Computed values

Formula; Space group; Case; observed; Theory; Remark; Result
NbRh2Al5; Cm, monoclinic; -; -; DFT-r2SCAN; -; energy of formation -0.56 eV per atom
InGaUCl6; P-31c; -; -; r2SCAN+U; -; "electrons per atom (filled shells, U 6d) 2.1; electrons per atom (filled shells, U 5f) 2.8; band centre from the valence band top (filled shells, U 5f) -1.32 eV; electrons per atom (filled shells, Cl 3p) 5.3; band centre from the valence band top (filled shells, Cl 3p) -3.09 eV"
cubic boron nitride; -; C replacing N neighboring a N monovacancy; -; DFT-HSE06; C_N–v_N can rearrange into a lower defect; "net spin moment (charge +2) 0 μB; net spin moment (charge +1) 1 μB; net spin moment (charge 0) 0 μB; net spin moment (charge -1) 1 μB; net spin moment (charge -2) 0 μB"
Fe3RhPt2; P4/mmm, tetragonal; -; -; DFT-r2SCAN; -; "electrons per atom (filled shells, Fe 3d) 6.5; band centre from the Fermi level (filled shells, Fe 3d) -3.78 eV; electrons per atom (filled shells, Rh 4d) 8.4; band centre from the Fermi level (filled shells, Rh 4d) -3.02 eV; electrons per atom (filled shells, Pt 5d) 9.0; band centre from the Fermi level (filled shells, Pt 5d) -4.11 eV"
ZrIn2Al; P4/mmm, tetragonal; -; -; DFT-r2SCAN; -; resistivity times mean free path along worst axis 12.7 ×10⁻¹⁶ Ω m²
Y3Cu8In; R3m; -; -; DFT-r2SCAN; -; "electrons per atom (filled shells, In 5p) 2.7; band centre from the Fermi level (filled shells, In 5p) -2.88 eV"
ordered In0.4Al0.6As; I-4m2, tetragonal; at 4 GPa; -; PET-MAD-S 1.6 (machine-learned potential); without LO-TO splitting; top optical phonon 398 cm⁻¹
C4H10ClNO3; P21, monoclinic; -; -; DFT-HSE06; -; "calculated least direct gap 6.83 eV; calculated band gap with spin-orbit coupling 6.81 eV"
CaMgAg3AuIn2; R3m, rhombohedral; R3m configuration, 50% heteroatomic pairs; -; DFT (LDA); -; density of states within about 0.4 eV of the Fermi level 0.320 states/eV per atom
ditantalum boride (Ta2B); I4/mcm, tetragonal; neutral B monovacancy, boron chemical potential at its upper limit; -; DFT-r2SCAN; Another defect let the crystal relax to a form that is 9 meV per atom lower, so the crystal may be unstable, though in a metal so small a gain may come from the sampling of k-points; "unrelaxed formation energy 3.67 eV; change of net moment 0.0 μB"
Mg2MnWO6; R3; at 600 K; -; r2SCAN+U; -; "lattice thermal conductivity within one 100 nm grain (a) 2.5 W/(m K); lattice thermal conductivity within one 100 nm grain (b) 2.5 W/(m K); lattice thermal conductivity within one 100 nm grain (c) 2.2 W/(m K)"
zinc-blende ZnO; -; +3% strain applied along the [001] axis; unstrained ZnO (zinc blende, F-43m): band gap 3.27 eV; HSE12s; -; calculated band gap 2.77 eV